DFT results

At the DFT-r2SCAN level, B4 Fe2 W1 in No. 71 shows a logarithmic derivative of the magnetic moment with respect to volume of 2.68 and a bulk modulus B of 269 GPa.
At the DFT-r2SCAN level, Ir1 La2 Ni4 Sn3 in No. 115 shows a logarithmic derivative of the magnetic moment with respect to volume of 5.46 and a bulk modulus B of 111 GPa.
According to DFT-r2SCAN, C1 Ga1 Ta1 V1 in No. 186 has a logarithmic derivative of the magnetic moment with respect to volume of 6.86 and a bulk modulus B of 195 GPa.
At the DFT-r2SCAN level, Cu1 La2 Si2 Zn1 in No. 187 shows a logarithmic derivative of the magnetic moment with respect to volume of -2.90 and a bulk modulus B of 82.0 GPa.
At the DFT-r2SCAN level, Bi3 Fe2 in No. 167 shows a logarithmic derivative of the magnetic moment with respect to volume of 0.72 and a bulk modulus B of 56.2 GPa.
At the DFT-r2SCAN level, Co7 Fe1 in No. 69 shows a logarithmic derivative of the magnetic moment with respect to volume of 0.44 and a bulk modulus B of 206 GPa.
According to DFT-r2SCAN, B3 Ge2 Mn8 in No. 59 has a logarithmic derivative of the magnetic moment with respect to volume of 0.97 and a bulk modulus B of 124 GPa.
At the DFT-r2SCAN level, Al4 Mn1 Se8 Zn1 in No. 5 shows a logarithmic derivative of the magnetic moment with respect to volume of 0.04 and a bulk modulus B of 41.8 GPa.